r2SCAN+rVV10 predicts that Nb$_{0.62}$Ti$_{0.23}$Zr$_{0.15}$O$_{x}$ glass (remark: a learned potential made the glass) has a density of 4.46 g/cm³.

r²SCAN predicts that ScV2Ru3 in P4/mmm has a mean spins with what they induce (V) of 0.34 μB.

r²SCAN gives the Na1 Nb3 O8(101) surface in P2$_{1}$/c a surface energy of 0.86 J/m².

r2SCAN+rVV10 predicts that Br5 Cd1 Hg1 Rb1 in C2/c has an energy above hull of 46 meV/atom, a cohesive energy of 2.36 eV/atom, a density of 4.93 g/cm³ and a formation energy with spin-orbit coupling of -1.069 eV/atom.

r2SCAN with HSE06 band edges predicts that Ga on Ge(110) has an electron barrier of 0.73 eV and a hole barrier of -0.08 eV.

r²SCAN gives Cu4 Pt1 Zr1 in F-43m a wavelength (dip in reflectance) of 750 nm and a reflectance (dip in reflectance) of 28 %.

r²SCAN gives Rh2AgSn4 in R-3m an elastic constant (C11) of 132 GPa, an elastic constant (C12) of 82.9 GPa, an elastic constant (C13) of 67.5 GPa, an elastic constant (C33) of 177 GPa, an elastic constant (C44) of 36.5 GPa and an elastic constant (C14) of -3.9 GPa.

PBEsol+DMFT gives Ag3Pt3NiSn in Amm2 a largest lasting moment of a d shell in the paramagnet of 0.738 μB and a largest instantaneous moment of a d shell of 1.040 μB.

r²SCAN gives Ga3 In1 P2 Sb2 in P3m1 (+3% (0001) biaxial strain) a lowest optical phonon at the zone centre (negative if imaginary) of 40.32 cm⁻¹.

r2SCAN+rVV10 gives As1 Ba1 Cu1 Se3 in P2$_{1}$/m an electrons per atom (filled shells, Ba 5p) of 6.0, a band centre from the valence band top (filled shells, Ba 5p) of -13.62 eV, an electrons per atom (filled shells, Cu 3d) of 9.8, a band centre from the valence band top (filled shells, Cu 3d) of -2.11 eV, an electrons per atom (filled shells, As 4s) of 2.0 and a band centre from the valence band top (filled shells, As 4s) of -10.75 eV.

SevenNet-0 (machine-learned potential) predicts that Si1 V5 in R-3m (remark: doubtful: the cells may differ in a second way, such as a distortion that only some of them made, so their differences needn't come from the stated change) has a lowest optical phonon at the zone centre (negative if imaginary) of 59.64 cm⁻¹.

r2SCAN+rVV10 predicts that Ag3 Ba3 In1 Te6 in Cmc2$_{1}$ has a shear modulus of 17.1 GPa, a Young's modulus of 44.1 GPa, a Poisson ratio of 0.29, a density of 6.27 g/cm³, a hydrostatic bulk modulus of 33.6 GPa and a universal anisotropy index of 0.39.

r²SCAN predicts that B2 Ni1 W1 in Pnma has a volume of 9.1 Å³ per atom.

r2SCAN+rVV10 gives As1 Mn1 Rb1 in P4/nmm a distance to the next valence band of its spin of 0.00 eV.

r²SCAN gives Si$_{0.81}$B$_{0.19}$O$_{x}$ glass (remark: a learned potential made the glass) a static dielectric constant of 3.59.

HSE gives a statistically disordered mixed crystal of Ti$_{0.733}$Zr$_{0.267}$S$_{3}$ in P2$_{1}$/m a computed band gap with spin-orbit coupling of 1.31 eV, a computed least direct gap of 1.33 eV and a computed gap bowing of 0.12 eV.

r2SCAN+rVV10 gives S3 Sr4 in R-3m a reflectance (450 nm) of 8 %, a reflectance (550 nm) of 13 %, a reflectance (633 nm) of 10 % and a reflectance (650 nm) of 9 %.

r2SCAN+U predicts that Fe2 O7 P2 in P-1 (remark: without LO-TO splitting) has a top optical phonon of 1114 cm⁻¹.

r²SCAN gives Ga10 Ge1 O20 Pb3 in C2/m an electron Frohlich coupling of 3.62, an electron polaron binding of 155 meV, an electron polaron mass of 1.8 m_e, a hole Frohlich coupling of 8.61 and a mean longitudinal polar phonon of 40 meV.

r2SCAN+rVV10 gives Cs2RbScBi2 in Ibam an energy above hull of 0.0 meV/atom, a cohesive energy of 2.63 eV/atom, a density of 4.90 g/cm³ and a formation energy with spin-orbit coupling of -0.669 eV/atom.

r²SCAN gives Bi1 Mg6 Pd2 in Immm a width of hyperbolic range of 0.00 eV and a mean interband ε2 from 800 to 2500 nm of 54.

r2SCAN+U predicts that F1 O5 Ti3 in P-1 has an electrons per atom (filled shells, Ti 3d) of 1.9, a band centre from the valence band top (filled shells, Ti 3d) of -4.96 eV, an electrons per atom (filled shells, O 2p) of 4.9, a band centre from the valence band top (filled shells, O 2p) of -4.70 eV, an electrons per atom (filled shells, F 2p) of 5.6 and a band centre from the valence band top (filled shells, F 2p) of -7.26 eV.

r2SCANh gives Ge2 Os1 in C2/m a volume of 15.5 Å³ per atom.

SevenNet-l3i5+D3(BJ) (machine-learned potential) predicts that As2 H2 O6 Zr1 in P-3m1 has a lowest optical phonon at the zone centre (negative if imaginary) of -101.8 cm⁻¹.

HSE predicts that the Li$_{\mathrm{Cd}}$ defect in Cd1 S2 Zn1 in P-4m2 (remark: further charges may be stable) has a transition level above valence band (+1/-1) of 0.33 eV and a transition level below conduction band (+1/-1) of 2.21 eV.

r²SCAN gives Ca1 Cu2 Y1 in Fm-3m an electrons per atom (filled shells, Y 4d) of 2.5, a band centre from the Fermi level (filled shells, Y 4d) of -1.74 eV, an electrons per atom (filled shells, Cu 3d) of 9.8 and a band centre from the Fermi level (filled shells, Cu 3d) of -2.99 eV.

r2SCAN+rVV10 gives the Ho1 Sb1 Zr1(101) surface in I4/mmm (top layer half a plane of Zr, then Ho) a surface energy of 1.71 J/m².

HSE predicts that NaCl-type PrP (remark: 4f levels left out) has a computed band gap of 0.00 eV.

r2SCAN+rVV10 gives As1 Ge2 La6 Te3 in C2/m a plasma frequency of 2.60 eV, a rms Fermi velocity of 5.91 ×10⁵ m/s, a resistivity times mean free path of 43.6 ×10⁻¹⁶ Ω m², a lowest plasma frequency of 2.40 eV, a highest plasma frequency of 2.75 eV and a resistivity times mean free path along best axis of 38.8 ×10⁻¹⁶ Ω m².

GGA-PBEsol gives Co7 Ni5 in Pmm2 a computed band gap of 0.00 eV.

r²SCAN gives Au5 Bi1 Rb12 in Immm a volume of 45.5 Å³ per atom.

r²SCAN predicts that Ir1 Sr2 Zn3 in Fmmm has an interband ε2 (0.5 eV) of 73, an interband ε2 (0.75 eV) of 35, an interband ε2 (1 eV) of 25, an interband ε2 (1.25 eV) of 15, an interband ε2 (1.5 eV) of 11 and an interband ε2 (2 eV) of 9.5.